DFT results

strained cells' stresses (r2SCAN) run on AlAg₂BTe₄ (#82), temperature: 900, bands: hse06, carriers: electrons, doping: 19 finished: longitudinal modulus M passed to AMSET = 81 GPa
DFT-r2SCAN run on Tl₃Nd (#221) finished: superconducting gap with the 4f electrons treated as nonmagnetic = 0.16 meV, relative spread of the superconducting gap, neglecting 4f magnetic moments = 18 %, London penetration depth λ_L without 4f magnetic moments = 41 nm, SC coherence length (4f electrons treated as nonmagnetic) = 740 nm, renormalized Sommerfeld coefficient γ_0(1 + λ_ep) = 7.1 mJ/(K² mol of formula units), spin-summed Fermi-level DOS = 0.48 per eV per atom
DFT-r2SCAN run on Zr₃Y (#63) finished: zz component of the Y electric-field-gradient tensor in its principal axis system = 8.11 ×10²¹ V/m², Y quadrupolar asymmetry parameter η_Q = 0.32
r2SCAN+rVV10 run on film of cubic RbAu(110) on hexagonal WSe₂(0001) finished: W_sep = 0.379 J m⁻², closest atomic contact across the interface = 3.41 angstrom, interface dipole (ID) = -0.677 eV
r2SCAN+D4 run on LaBa₃O₄ (#139), (100) surface plane, thickness t = 5.4 Å finished: surface formation energy = 0.3 J m⁻²
r2SCAN+D3(BJ) run on HfTaS2Se2 (Cm), sheet, 1 layer finished: average distance from each atom to its closest neighbor = 2.533 angstrom, vertical height h between the lowest and highest atoms = 3.272 angstrom, unit cell dimension a = 3.553 angstrom, lattice constant b = 12.34 angstrom
DFT-r2SCAN run on MnPd6Cu (P4/mmm) finished: total magnetic moment per atom = 0.0 μ_B/atom
r2SCAN+rVV10 run on HgAgBr₄ (#12) finished: ΔE_f = -0.4 eV per atom
r2SCAN+rVV10 run on amorphous Se₄₈As₃₅In₁₇ (remark: a learned potential made the glass; this method failed its lab check; its conductivities tend to be low) finished: κ_AF at 300 K = 0.168 W/m·K, thermal diffusivity α at 300 K = 0.118 mm²/s
DFT-r2SCAN run on ScSr₂S₃ (#164) finished: ρλ figure of merit along the worst transport axis = 136 ×10⁻¹⁶ Ω m²
DFT-r2SCAN run on Ru₃Ti₂Y (#123) finished: position of the reflectivity dip = 510 nm, dip reflectivity R_dip = 54 %
DFT-r2SCAN run on AlGaIn₄Sb₆ (#5) finished: electronic DOS in a window of about ±0.4 eV centered on the Fermi energy = 0.377 states/eV per atom
DFT-r2SCAN run on ZrTi3N4 (Pm-3m) finished: Zr 4d orbital occupancy per atom = 2.4, centre of gravity of the occupied Zr 4d states with respect to the Fermi energy = -4.99 eV, Ti 3d orbital occupancy per atom = 2.5, centre of gravity of the occupied Ti 3d states with respect to the Fermi energy = -3.71 eV, N 2p orbital occupancy per atom = 4.2, centre of gravity of the occupied N 2p states with respect to the Fermi energy = -5.37 eV
DFT-r2SCAN run on PdLa₂CaO₆ (#14), absolute temperature 600 K finished: Λ_median of heat-carrying phonons = 18 nm, median phonon group velocity (heat-carrying modes) = 2.9 km/s, median lifetime of heat-carrying phonons = 4.1 ps
DFT-r2SCAN run on V2NiPd3 (Pmm2) finished: ω_p = 3.17 eV, root-mean-square Fermi velocity = 2.96 ×10⁵ m/s, ρλ = 16.2 ×10⁻¹⁶ Ω m², ω_p,min = 2.50 eV, ω_p,max = 3.61 eV, ρ × λ (best axis) = 13.9 ×10⁻¹⁶ Ω m²
DFT-PBEsol run on Mg3ZnSe4 (R-3m) finished: bulk elastic modulus = 69 GPa
DFT-PBEsol run on Ni₂Co₃Fe₂, (100)-oriented slab, film thickness ~8 Å, plane indexed on the ordered lattice, Cu replacing the outermost Fe atoms finished: electronic DOS in a window of about ±0.2 eV centered on the Fermi energy = 1.137 states/eV per atom, degree of spin polarisation around E_F = -71.36 %, largest on-site spin moment = 2.548 μB
HSE06 with r2SCAN's spin-orbit shift run on CaFI/GaS van der Waals heterostructure finished: computed band gap of the bottom layer = 3.30 eV, computed band gap of the top layer = 5.25 eV
r2SCAN+rVV10 run on IrNbSe₄ (#31) finished: elastic stiffness C11 = 161 GPa, elastic stiffness C12 = 37.9 GPa, elastic stiffness C13 = 19.3 GPa, elastic stiffness C22 = 145 GPa, elastic stiffness C23 = 16.3 GPa, elastic stiffness C33 = 40.4 GPa
r2SCAN+rVV10 run on film of β-Mo₂N(001) on cubic PbS(100) finished: closest atomic contact across the interface = 2.54 angstrom
DFT-r2SCAN run on Co₂ThGe₂ (#139) finished: ω_p = 4.37 eV, root-mean-square Fermi velocity = 4.92 ×10⁵ m/s, ρλ = 13.4 ×10⁻¹⁶ Ω m², ω_p,min = 3.89 eV, ω_p,max = 5.21 eV, ρ × λ (best axis) = 10.0 ×10⁻¹⁶ Ω m²
r2SCAN+rVV10 with HSE06 band edges run on perovskite PrScO₃(001)/tetragonal CuGaSe₂(110), lattice match 2 (remark: 4f levels left out) finished: valence band discontinuity ΔE_v (positive if higher in the film) = -2.39 eV, conduction band discontinuity ΔE_c (positive if higher in the film) = 2.31 eV
DFT-r2SCAN run on Mg2Pd5Te (Pbam) finished: Im ε_inter at ħω = 3 eV = 9.5, Im ε_inter at ħω = 5 eV = 5.4
r2SCAN + SOC run on AlInBa₂O₅ (#194), n-type carriers finished: (PF/τ)_max (300 K) = 2.9 ×10¹⁰ W/(m K² s), (PF/τ)_max (600 K) = 7.4 ×10¹⁰ W/(m K² s), (PF/τ)_max (900 K) = 11 ×10¹⁰ W/(m K² s)